3R-Nb2CS2 | r2SCAN, from the optical spectrum | plasma energy of the free electrons 3.98 eV
MgBaSbAs (#139) | r2SCAN+rVV10, from the optical spectrum | plasma energy of the free electrons 3.14 eV
CaPdCuGe2 (I-4m2), wavelength: 633, thickness: 10 | PBEsol, from the optical spectrum | plasma energy of the free electrons 5.70 eV
IrBr2F2 (Cmmm) | r2SCAN, from the optical spectrum | plasma energy of the free electrons 2.49 eV
SnPd2Po (#187) | r2SCAN, from the optical spectrum | plasma energy of the free electrons 5.54 eV
Hf2CaSe4 (#10) | r2SCAN+rVV10, from the optical spectrum | plasma energy of the free electrons 4.02 eV
Heusler Pd2HfSn (Fm-3m) | r2SCAN, from the optical spectrum | plasma energy of the free electrons 4.34 eV
PbTl2Ca (#99) | r2SCAN, from the optical spectrum | plasma energy of the free electrons 5.99 eV
CaTe3 (Im-3m) | r2SCAN+rVV10, from the optical spectrum | plasma energy of the free electrons 7.46 eV
Lu2BiCl2 (P-3m1) | r2SCAN+rVV10, from the optical spectrum | plasma energy of the free electrons 3.13 eV
SrHg2Tl (P4/mmm) | r2SCAN, from the optical spectrum | plasma energy of the free electrons 6.33 eV
Al2Rh2MoGe3 (#2), wavelength: 633, thickness: 10 | r2SCAN, from the optical spectrum | plasma energy of the free electrons 1.60 eV
Cd2CaSr2 (#139), wavelength: 633, thickness: 10 | PBEsol, from the optical spectrum | plasma energy of the free electrons 4.04 eV
Zn2Au2Sb (#139), wavelength: 633, thickness: 10 | PBEsol, from the optical spectrum | plasma energy of the free electrons 6.79 eV
Pt3CoK2Te6 (#164) | r2SCAN+rVV10, from the optical spectrum | plasma energy of the free electrons 1.35 eV
PtCa3Sr (#221) | r2SCAN, from the optical spectrum | plasma energy of the free electrons 3.24 eV
AlSc2Si2 (#71), wavelength: 633, thickness: 10 | PBEsol, from the optical spectrum | plasma energy of the free electrons 4.18 eV
Th3C2As (#164) | r2SCAN, from the optical spectrum | plasma energy of the free electrons 3.06 eV
Al3ZnPd4 (#229) | r2SCAN, from the optical spectrum | plasma energy of the free electrons 7.97 eV
PtZr6Sb2 (#189) | r2SCAN, from the optical spectrum | plasma energy of the free electrons 3.22 eV
NbAuCd2F6 (#162) | r2SCAN, from the optical spectrum | plasma energy of the free electrons 4.86 eV
Ni2ScSi3 (#139) | r2SCAN, from the optical spectrum | plasma energy of the free electrons 4.02 eV
Li2BC (P63/mmc) | r2SCAN+rVV10, from the optical spectrum | plasma energy of the free electrons 5.26 eV
Cs2BH4 (#156) | r2SCAN+rVV10, from the optical spectrum | plasma energy of the free electrons 1.89 eV